{"formula": "Sn5Se7", "sg": "C2/m", "xc": "r²SCAN+rVV10", "elastic constant C11 [GPa]": 47.3, "elastic constant C12 [GPa]": 31.5, "elastic constant C13 [GPa]": 20.9, "elastic constant C22 [GPa]": 97.9, "elastic constant C23 [GPa]": 24.6, "elastic constant C33 [GPa]": 45.0}
{"formula": "Ca2PtP", "sg": "Amm2", "xc": "DFT-r2SCAN", "elastic constant C44 [GPa]": 33.4, "elastic constant C55 [GPa]": 29.3, "elastic constant C66 [GPa]": 21.7}
{"formula": "C11H18EuI2N4O3", "sg": "P-1", "xc": "r²SCAN+rVV10", "elastic constant C44 [GPa]": 9.6, "elastic constant C55 [GPa]": 6.1, "elastic constant C66 [GPa]": 6.3, "elastic constant C14 [GPa]": 0.7, "elastic constant C15 [GPa]": -2.6, "elastic constant C16 [GPa]": -1.1}
{"formula": "BaSrCa2Au", "sg": "P4/mmm", "xc": "DFT-r2SCAN", "elastic constant C11 [GPa]": 42.8, "elastic constant C12 [GPa]": 11.2, "elastic constant C13 [GPa]": 10.4, "elastic constant C33 [GPa]": 45.0, "elastic constant C44 [GPa]": 9.8, "elastic constant C66 [GPa]": 11.4}
{"formula": "K2ZnBr4", "sg": "P21/m", "xc": "r²SCAN+rVV10", "elastic constant C46 [GPa]": -0.7}
{"formula": "CsCuAs", "sg": "C2/m", "xc": "r²SCAN+rVV10", "elastic constant C46 [GPa]": 5.2}
{"formula": "Y2HfFe9", "sg": "R-3m", "xc": "DFT-r2SCAN", "elastic constant C11 [GPa]": 185, "elastic constant C12 [GPa]": 77.3, "elastic constant C13 [GPa]": 81.2, "elastic constant C33 [GPa]": 230, "elastic constant C44 [GPa]": 49.1, "elastic constant C14 [GPa]": 3.8}
{"formula": "Sr2Bi2O2Se3", "sg": "C2/m", "xc": "DFT-r2SCAN", "elastic constant C11 [GPa]": 61.8, "elastic constant C12 [GPa]": 30.0, "elastic constant C13 [GPa]": 27.8, "elastic constant C22 [GPa]": 98.2, "elastic constant C23 [GPa]": 22.0, "elastic constant C33 [GPa]": 78.7}
{"formula": "zinc ultraphosphate", "sg": "P-1", "xc": "DFT-r2SCAN", "elastic constant C44 [GPa]": 35.9, "elastic constant C55 [GPa]": 33.4, "elastic constant C66 [GPa]": 25.8, "elastic constant C14 [GPa]": 1.6, "elastic constant C15 [GPa]": 3.4, "elastic constant C16 [GPa]": -4.0}
{"formula": "MgCrSe2", "sg": "P4/mmm", "xc": "DFT-r2SCAN", "elastic constant C11 [GPa]": 132, "elastic constant C12 [GPa]": 52.4, "elastic constant C13 [GPa]": 35.8, "elastic constant C33 [GPa]": 152, "elastic constant C44 [GPa]": 40.4, "elastic constant C66 [GPa]": 58.1}
{"formula": "Ba4Hf3S10", "sg": "I4/mmm", "xc": "r²SCAN+rVV10", "elastic constant C11 [GPa]": 153, "elastic constant C12 [GPa]": 33.0, "elastic constant C13 [GPa]": 36.3, "elastic constant C33 [GPa]": 136, "elastic constant C44 [GPa]": 28.5, "elastic constant C66 [GPa]": 35.5}
{"formula": "Y3Zn2", "sg": "P4/mmm", "xc": "DFT-r2SCAN", "elastic constant C11 [GPa]": 89.9, "elastic constant C12 [GPa]": 41.0, "elastic constant C13 [GPa]": 39.3, "elastic constant C33 [GPa]": 82.2, "elastic constant C44 [GPa]": 40.7, "elastic constant C66 [GPa]": 37.6}